Simulation summary

Within DFT-r2SCAN, SrGeO4H2 in I-42d is found to have an electrons per atom (filled shells, H 1s) of 0.4 and a band centre from the valence band top (filled shells, H 1s) of -5.41 eV. Within DFT-r2SCAN, ScIrCuAl in F-43m, cubic is found to have an electrons per atom (filled shells, Al 3p) of 2.5 and a band centre from the Fermi level (filled shells, Al 3p) of -3.62 eV.